Computed values

According to hybrid DFT (HSE06), Li5TaS4Cl2 (Amm2) has a magnetic moment of 0.00 μB/formula unit.

At the DFT (r2SCAN) level, Y3Zn11 (Immm) shows a magnetic moment of 0.00 μB/formula unit.

According to DFT (r2SCAN), HfGaLuO5 (No. 10) has a magnetic moment of 0.00 μB/formula unit.

At the DFT (r2SCAN) level, HgLi3 (No. 91) shows a magnetic moment of 0.00 μB/formula unit.

According to r2SCAN+rVV10, In2S (No. 164) has a magnetic moment of 0.00 μB/formula unit.

At the SCAN level, CoRh2Hf (No. 123) shows a magnetic moment of 2.39 μB/formula unit.

At the DFT (r2SCAN) level, PbGa2O5 (Cmcm) shows a magnetic moment of 0.00 μB/formula unit.

At the DFT (r2SCAN) level, Co3Y2Si5 (No. 15) (remark: the magnetic order is undecided) shows a magnetic moment of 0.00 μB/formula unit.

According to DFT (r2SCAN), Rh2PdH2 (I4/mmm) has a magnetic moment of 1.89 μB/formula unit.

At the DFT (PBE) level, Mg8Cr2Ir15 (C2/m) shows a magnetic moment of 0.00 μB/formula unit.

According to DFT (PBEsol), Th5AsS4 (No. 71) has a magnetic moment of 0.00 μB/formula unit.

At the r2SCAN+U level, NbCrFeLiO6 (No. 146) shows a magnetic moment of 2.0 μB/formula unit.

At the DFT (PBEsol) level, hexagonal SnNi3 shows a magnetic moment of 0.00 μB/formula unit.

At the r2SCAN+rVV10 level, Ni4PdCo2 (No. 166) (remark: another spin order may be lower) shows a magnetic moment of 7.04 μB/formula unit.

At the rVV10 level, CoSc2 (No. 140) shows a magnetic moment of 0.00 μB/formula unit.

At the r2SCAN+U level, MnGeO4 (No. 31) shows a magnetic moment of 0.00 μB/formula unit.

According to rev-vdW-DF2, Zr2V2PtSe10 (P3m1) (remark: another spin order may be lower) has a magnetic moment of 2.23 μB/formula unit.

At the DFT (r2SCAN) level, Mn3V3Si2 (No. 155) shows a magnetic moment of 2.61 μB/formula unit.

According to DFT (r2SCAN), Mo2TiSi6 (No. 21) has a magnetic moment of 0.00 μB/formula unit.

At the DFT (r2SCAN) level, MnFeZn4 (P4/mmm) shows a magnetic moment of 6.41 μB/formula unit.

At the r2SCAN+rVV10 level, Ce2SiBr2 (No. 166) shows a magnetic moment of 0.00 μB/formula unit.

At the r2SCAN+rVV10 level, RbZnP (Cmce) shows a magnetic moment of 0.00 μB/formula unit.

At the DFT (r2SCAN) level, Ti2BN (P63mc) shows a magnetic moment of 0.00 μB/formula unit.

According to DFT (r2SCAN), Cd4OF6 (P42/nmc) has a magnetic moment of 0.00 μB/formula unit.